First-principles data

La4FeSb2Se10 [Pbcm] | r²SCAN+D3 (remark: D3 may have made this false) | spin moment of Fe 3.23 μB
Pb4FeSb6S14 [P2_1/c] | r²SCAN+rVV10 | spin moment of Fe 3.35 μB
FeCr2O4 [Fd-3m] | r²SCAN0 | spin moment of Fe 3.37 μB | spin moment of Cr 2.48 μB
gillespite I (BaFeSi4O10) | BEEF-vdW | spin moment of Fe 3.38 μB
FeSO4 [Pnma] | DFT (PBEsol) | spin moment of Fe 3.27 μB; vs measured: FeSO4 (orthorhombic, Cmcm): ordered moment 4.1 μB (for Fe, 4.2 K)